{"compound": "SnSe (100) (Pnma) with a BeO (0001)A (P6_3mc) overlayer", "method": "r²SCAN+rVV10", "interface separation energy [J/m^2]": 0.535, "minimum distance across the interface d_min [angstrom]": 2.18, "interface dipole [eV]": -1.07}
{"compound": "tetragonal Mg2BaCsF7", "space_group": "P4/mmm", "method": "DFT-r2SCAN", "energy above the ground-state hull [meV/atom]": 29, "E_coh [eV atom⁻¹]": 4.88, "theoretical density [g/cm³]": 4.28}
{"compound": "rhombohedral In4MgCaS8", "space_group": "R3m", "method": "DFT-r2SCAN", "G-modulus [GPa]": 16.8, "Young's modulus [GPa]": 46.5, "Poisson's ratio": 0.38, "theoretical density [g/cm³]": 3.92, "incompressibility K [GPa]": 66.7, "universal elastic anisotropy (A_U)": 2.4}
{"compound": "baddeleyite-type HfO2", "system": "N incorporated on the O sublattice paired with a Cu interstitial defect (N_O–Cu_i)", "method": "DFT-HSE06", "metastable (3+/4+) CTL above the VBM [eV]": 1.24, "metastable (3+/4+) CTL below the CBM [eV]": 4.45, "metastable (2+/3+) CTL above the VBM [eV]": 1.01, "metastable (2+/3+) CTL below the CBM [eV]": 4.68, "metastable (−/0) CTL above the VBM [eV]": 5.49, "metastable (−/0) CTL below the CBM [eV]": 0.19}
{"compound": "monoclinic In5Ni2Y4", "space_group": "P2/m", "method": "DFT-r2SCAN", "mean atoms-in-molecules (AIM) basin volume for Y [Å3]": 16.6, "mean atoms-in-molecules (AIM) basin volume for Ni [Å3]": 20.3, "mean atoms-in-molecules (AIM) basin volume for In [Å3]": 29.9}
{"compound": "orthorhombic InAg4La", "space_group": "Cmmm", "method": "DFT-HSE06", "electronic density of states near the Fermi level (within about 0.2 eV) [states/eV per atom]": 0.391, "polycrystalline shear modulus in the Voigt-Reuss-Hill approximation [GPa]": 31.94, "VRH Young's modulus [GPa]": 83.69, "Hill-averaged Poisson ratio": 0.310, "polycrystalline longitudinal elastic wave velocity v_l [km/s]": 3.695, "S-wave velocity of the polycrystalline material [km/s]": 1.939}
{"compound": "cubic CuPtSi", "space_group": "F-43m", "method": "DFT-r2SCAN", "L*": 91, "CIE a*": 2, "b* (CIELAB color)": 18, "C* (CIELAB color)": 18}
{"compound": "tetragonal SnPtFeO6", "space_group": "P4_2nm", "method": "r²SCAN+U", "bandgap calculated with spin–orbit coupling (SOC) [eV]": 0.00}
{"compound": "rhombohedral ordered Rb0.8K0.2H", "space_group": "R-3m", "method": "vdW-DF2", "remark": "doubtful", "harmonic mean of the directional hole effective masses [m_0]": 0.991}
{"compound": "tetragonal BaGeAs2", "space_group": "I-42d", "method": "r²SCAN + SOC", "E_g (r2SCAN+SOC) [eV]": 0.29}
{"compound": "benitoite-type BaSi4O9", "system": "N incorporated on the O sublattice (N_O), 6k position, fractional coordinates 0.4, 0.26, 0.25", "method": "r²SCAN with HSE06 band edges", "E_ZPL (electron capture, initial charge 0) [eV]": 4.08}
{"compound": "orthorhombic GeO2", "space_group": "Pna2_1", "method": "DFT-r2SCAN", "elastic tensor component C11 [GPa]": 45.5, "elastic tensor component C12 [GPa]": 12.4, "elastic tensor component C13 [GPa]": 5.3, "elastic tensor component C22 [GPa]": 39.1, "elastic tensor component C23 [GPa]": 8.6, "elastic tensor component C33 [GPa]": 52.8}